First-principles data

With HSE06, we obtain for ThCl4 [I41/a] a computed band gap of 5.40 eV.

Calculations on Rb2MoCl4Br2 [#139] with r²SCAN (remark: doubtful: the gap is so narrow that the bands may be crossed or inverted) yield a computed band gap of 0.14 eV.